First-principles data

Ba2As3 [P21/c]; r2SCAN+rVV10; theoretical energy band gap: 0.8 eV
BaCaPt2Ga4 [Amm2]; DFT (r2SCAN); electric field gradient Vzz at Ba: -9.93 ×10²¹ V/m²; asymmetry parameter η of the Ba EFG tensor: 0.81; absolute value of the nuclear quadrupole coupling constant of barium: 56.6 MHz; highest nuclear quadrupole resonance frequency of barium: 31.2 MHz; electric field gradient Vzz at Ca: -3.34 ×10²¹ V/m²; asymmetry parameter η of the Ca EFG tensor: 0.89
Cs2NiPt3Ge4 [P1], (10-1) surface, no spin; DFT (r2SCAN); E_surf: 0.4 J/m2
TiNbSn2Sb2 [P4mm]; DFT (r2SCAN); Im ε_inter at ħω = 3 eV: 30; Im ε_inter at ħω = 5 eV: 13
alpha-Sr2VO4 [I4/mmm], (001) biaxial strain, ε = +3%; DFT (LDA); average DOS within approximately ±0.2 eV of the Fermi level: 0.460 states/eV per atom; DOS spin polarization near EF: 74.32 %; largest atomic spin magnetic moment: 0.525 Bohr magnetons
LaAu(CO3)2 [C2/c]; DFT (r2SCAN); bulk modulus B0: 74 GPa
GaAl2N3 [P-3m1], uniaxial ε_[11-20] = +2%, ε⊥ = 0; DFT (r2SCAN); strain energy Es: 6.059 meV atom⁻¹; applied uniaxial stress (σ > 0 for tension): 11.30 GPa
MgPd2Cd3 [P6/mmm]; DFT (r2SCAN); softest optical mode frequency at q = 0 (negative if unstable): -44.58 cm^-1
CaCu2AgAs2 [P-3m1]; DFT (r2SCAN); electronic density of states at the Fermi level N(EF): 0.49 per eV per atom
Ba2Sn3O8 [C2/m], interstitial Ba; r2SCAN with HSE06 band edges (remark: further charges may be stable); N_unpaired (q = +2): 0.00; N_unpaired (q = +1): 1
BaSr4Te5 [I4/mmm]; r2SCAN+rVV10; shear modulus of elasticity: 22 GPa; Young modulus: 55 GPa
Nb2V3Pt [P63/mmc]; DFT (r2SCAN); reflectance at a wavelength of 450 nm: 59 %; reflectance at a wavelength of 550 nm: 61 %; reflectance at a wavelength of 633 nm: 60 %; reflectance at a wavelength of 650 nm: 61 %
W7Sb8 [Pmna], spin-restricted; r2SCAN+rVV10; volumetric mass density: 10.73 g/cc; cohesive energy Ec: 5.30 eV/atom; density of states at the Fermi level: 0.40 per eV per atom
NaBeCrS3 [Cmcm]; DFT (r2SCAN); electron m* (∥ c): 0.40 m0; effective mass of electrons along the crystallographic a axis: 3.8 m0
Al2BiP [I-42d]; r2SCAN+rVV10; shear modulus of elasticity: 37 GPa; Young modulus: 94 GPa
Rb3IrF7 [Cm]; DFT (r2SCAN); effective valence band density of states (300 K): 9.6e+20 per cm³; spacing between the uppermost valence band and the next one of like spin: 0.00 eV; absolute VBM↑–VBM↓ separation: 0.27 eV
CaAg [Pm-3m]; HSE12s+SOC; C44: 16.83 GPa; isotropic Poisson ratio (VRH): 0.300; polycrystalline longitudinal sound velocity: 3.401 km/s; S-wave velocity of the polycrystalline material: 1.818 km/s; Debye temperature from elastic wave velocities: 202.0 K
Sr4Ga3Ge [Pmm2]; DFT (r2SCAN); shear modulus of elasticity: 22.3 GPa; Young modulus: 55.0 GPa; Poisson ratio (ν): 0.23; volumetric mass density: 4.29 g/cc; incompressibility K: 34.2 GPa; universal elastic anisotropy (AU): 0.64
FeNi3Si2P10 [P-1], (001) surface, no spin; DFT (r2SCAN); E_surf: 1.3 J/m2
cubic antiperovskite Ca3AuN; DFT (r2SCAN); absolute Raman efficiency of the dominant peak: 0 ×10⁻⁹ per cm per sr; Raman efficiency (total): 0 ×10⁻⁹ per cm per sr
BaTbAgTe3 [Cmcm], Ag_{i} migration, ion charge: 1, path: the easiest; HSE06 on a learned potential's paths; migration energy barrier: 0.70 eV
Ca2ZrSnN4 [P2/m], under 4 GPa; hybrid DFT (HSE06) (remark: without LO-TO splitting); highest-frequency Γ mode without LO–TO splitting: 651 cm^-1
Zr0.75Ti0.25O2 [P21/c], random alloy; DFT (r2SCAN); mean nearest-neighbour Zr–O distance: 2.15 Å; mean nearest-neighbour Ti–O distance: 2.09 Å
NaGaH4 [F-43m]; hybrid DFT (HSE06) (remark: without LO-TO splitting); highest-frequency Γ mode without LO–TO splitting: 1902 cm^-1